## ferroelectric TaLiO3
r²SCANh results
calculated band gap: 5.2 eV
experimental value: band gap = 4.7 eV

## Sr2PdO3(001) deposited on trigonal La2O3(0001)
r²SCAN+rVV10 with HSE06 band edges results
valence offset (film less substrate): 0.78 eV
conduction offset (film less substrate): -2.47 eV

## tetragonal VTaGaO6 in P4_2nm
r²SCAN+U results
field gradient Vzz (Ga): 2.05 ×10²¹ V/m²
field gradient's asymmetry (Ga): 0.65
quadrupole coupling size (Ga): 8.47 MHz
highest NQR line (Ga): 4.52 MHz
field gradient Vzz (Ta): 16.7 ×10²¹ V/m²
field gradient's asymmetry (Ta): 0.07

## Tl2Ba4Cu2HgO10 in I4/mmm
r2SCAN meta-GGA results
states at Fermi level with spin-orbit coupling: 0.04 per eV per atom

## monoclinic Ga2PdSe4 in C2/m
r²SCAN+rVV10 results
calculated band gap: 0.1 eV

## orthorhombic Pd9Ce2Sb3 in Cmcm
r2SCAN meta-GGA results
resistivity times mean free path along worst axis: 26.7 ×10⁻¹⁶ Ω m²
spin polarisation of current: 0.0 %

## tetragonal RhCoVGe in I-4m2
r²SCAN with spin–orbit coupling results
spin magnetisation: 0.23 T

## orthorhombic CdSr2Se3 in Immm
DFT (PBEsol) results
formation energy: -1.5 eV/atom

## tetragonal HgCuAgSiS4 in I-4, T = 300 K
r2SCAN meta-GGA results
cubic forces at classical thermal displacements percent of harmonic: 22
four phonon percent of heat carrying phonons scattering: 30
tunnelling percent of conductivity: 19

## monoclinic AuTeSe in P2/c
r²SCAN+rVV10 results
absorption of a small sphere in water (400 to 700 nm): 18 μm²/μm³
absorption of a small sphere in water (700 to 1350 nm): 3.0 μm²/μm³

## AlP(100) on Bi2Ti4O11(100)
r²SCAN+rVV10 results
work of separation: 1.44 J/m²
shortest distance across: 1.74 Å
interface dipole: 0.862 eV

## tetragonal BaTeO4 in I4_1/a
r2SCAN meta-GGA results
mean Bader charge (Ba): 1.69 e
mean Bader charge (Te): 3.21 e
mean Bader charge (O): -1.23 e

## triclinic Sr2BaGe3O9 in P-1, T = 300 K
r2SCAN meta-GGA results
cubic forces at classical thermal displacements percent of harmonic: 16
four phonon percent of heat carrying phonons scattering: 10
tunnelling percent of conductivity: 22

## F-43m InP(100) on Fmmm Rb2P3(111)
r²SCAN+rVV10 with HSE06 band edges results
valence offset (film less substrate): -0.32 eV
conduction offset (film less substrate): -0.29 eV

## monoclinic UCsO3Br in P2_1/m, +1% strain applied along the [010] axis
r2SCAN meta-GGA results
lowest optical phonon at the zone centre (negative if imaginary): 27.23 cm⁻¹
mean electronic relative permittivity: 3.436
long-wavelength refractive index (mean over directions): 1.854

## orthorhombic NiEuGe2 in Cmcm
r2SCAN meta-GGA results
elastic constant (C11): 138 GPa
elastic constant (C12): 54.9 GPa
elastic constant (C13): 39.0 GPa
elastic constant (C22): 153 GPa
elastic constant (C23): 75.9 GPa
elastic constant (C33): 166 GPa